DFT results

[HSE] AlNb0.5Ta0.5O4 (C2/m), configurationally random alloy: energy gap to the conduction band edge at the zone-boundary point k = (0, 0, 0.5) = 5.31 eV, energy gap E_g from the VBM to the CB valley at k ≈ (0.83, 0, −0.17) = 5.40 eV, energy gap E_g from the VBM to the CB valley at k ≈ (0.03, 0.43, 0.48) = 5.62 eV
[PET-OMat-S (machine-learned potential)] MgZrAl (P-62m): Voigt–Reuss–Hill shear modulus = 54.25 GPa, E_Hill = 133.1 GPa, C11 = 149.0 GPa, C12 = 37.53 GPa, C13 = 61.23 GPa, C33 = 112.7 GPa
[r²SCAN] AuGe2 (Pnnm): ρλ along the worst axis = 36.3 ×10⁻¹⁶ Ω m²
[r²SCAN] Ti3Sn (Pm-3m): CIELAB lightness L* = 79, color coordinate a* = -2, yellowness (b*) = 5, chroma C* = 6
[r²SCAN + spin-orbit coupling] Ca2Ti3O8 (C2/m), valence-band holes: peak thermoelectric power factor per relaxation time at 300 K = 23 ×10¹⁰ W/(m K² s), peak thermoelectric power factor per relaxation time at 600 K = 33 ×10¹⁰ W/(m K² s), peak thermoelectric power factor per relaxation time at 900 K = 35 ×10¹⁰ W/(m K² s)
[r²SCAN] Ti4AuAsC2 (P-6m2), at the lattice parameters of Ti4AuAsN2: density of electronic states g(E) within roughly 0.2 eV on either side of the Fermi level = 0.653 states/eV per atom
[r²SCAN] NiAs-type RhBi: ω_p = 6.39 eV, √⟨v_F²⟩ = 7.40 ×10⁵ m/s, interconnect figure of merit ρλ = 9.37 ×10⁻¹⁶ Ω m², smallest intraband plasma frequency = 5.70 eV, maximum Drude plasma frequency = 6.71 eV, ρλ along the most favorable axis = 8.51 ×10⁻¹⁶ Ω m²
[HSE] Pd2CrO6 (P-1): computed monolayer band gap = 1.83 eV
[r²SCAN+rVV10] LaSc2Te4 (Cmcm): computed electronic band gap E_g with SOC included = 0.00 eV
[r²SCAN+rVV10] La0.49Hf0.31Al0.2Ox glass (remark: a learned potential made the glass; this method failed its lab check; its conductivities tend to be low): harmonic (Allen-Feldman) thermal conductivity at 600 K = 0.849 W/m-K
[r²SCAN] NaNpF5 (C2/c): enthalpy of formation = -3.7 eV atom⁻¹
[GGA-PBEsol] Ba2ScBiZr2O9 (Cmmm): enthalpy of formation = -3.0 eV atom⁻¹
[r²SCAN] WPd4Pt (P2/m): real relative permittivity (n² − k²) at 633 nm = -10, absorptive part ε_2 of the complex permittivity for 633 nm light = 32
[r²SCAN] YZn11 (I41/amd): real relative permittivity (n² − k²) at 633 nm = 0.51, absorptive part ε_2 of the complex permittivity for 633 nm light = 47
[r²SCAN] Ag2ZnSi4H3I3 (P-1): net magnetization = 0.0 Bohr magnetons per atom
[r²SCAN+U] Sr3Fe2PdO9 (P-3m1): DOS at the Fermi level = 0.30 per eV per atom
[r²SCAN] Mg6Zn5Sn (Immm): λ at the reflectance dip = 660 nm, R_min at the reflectivity dip = 72 %
[r²SCAN+rVV10] LiTlCdBr4 (P21/m): 6s orbital population per Tl atom (occupied states) = 2.0, Tl 6s-band center vs. VBM (occupied states) = -3.31 eV, 6p orbital population per Tl atom (occupied states) = 0.8, 4d orbital population per Cd atom (occupied states) = 10, Cd 4d-band center vs. VBM (occupied states) = -7.32 eV, 4p orbital population per Br atom (occupied states) = 5.6
[r²SCAN+rVV10] Mo (110) on TaN-terminated Ta2N (11−21): work of separation = 4.62 J/m2, work of adhesion (capped at twice the metal surface energy) = 4.62 J/m2, Young contact angle θ_Y = 68 °, vertical distance across the interface = 2.31 angstrom
[r²SCAN] Sc2NiSn6 (Cmmm): absorption cross section per particle volume (C_abs/V) for a small sphere immersed in water, 400 to 700 nm = 12 μm²/μm³, absorption cross section per particle volume (C_abs/V) for a small sphere immersed in water, 700 to 1350 nm = 3.9 μm²/μm³
[PET-MAD-S 1.6 (machine-learned potential)] ordered W0.5Mo0.5O3 (R3m), -1% uniaxial strain parallel to [0001]: wavenumber of the lowest-lying optical phonon at the Brillouin zone centre (negative if imaginary) = -59.69 cm⁻¹
[r²SCAN + spin-orbit coupling] SnP2Se3S3 (R3) (remark: The undoped crystal's own electrons and holes change the coefficient by 10 μV/K or more up to 10¹⁸ per cm³ at 900 K, and the second set's often at heavier doping and lower temperature too. Those values hang on the gap, and on giving electrons and holes the same relaxation time. r2SCAN usually makes a gap too narrow. HSE06 gives these bands a gap of 1.51 eV): intrinsic Seebeck coefficient at 600 K with DOS scattering = -811 μV/K, intrinsic Seebeck coefficient at 900 K with DOS scattering = -509 μV/K
[r²SCAN] Mg2Ge3O8 (C2/m): B_0 = 169 GPa
[r²SCAN+rVV10] CsRbK2OCl2 (I4mm): V_zz(Cs) = -14.4 ×10²¹ V/m², quadrupole asymmetry parameter for cesium = 0.00, Cs quadrupolar coupling constant C_Q (absolute value) = 1.19 MHz, highest nuclear quadrupole resonance frequency of cesium = 0.255 MHz, V_zz(Rb) = -9.87 ×10²¹ V/m², quadrupole asymmetry parameter for rubidium = 0.00